DFT results

According to r2SCAN shifted to the HSE06 gap, Cs₃AcTa₂O₈ (P3̄m1, trigonal) has an onset of direct absorption at 1 per μm of 6.27 eV, a calculated onset above band gap of 0.47 eV, an onset of direct absorption at 10 per μm of 6.80 eV, a direct absorption at 589 nm of 0.00 per μm and an efficiency of an ideal solar cell 0.5 μm thick by direct absorption of 0.0 %.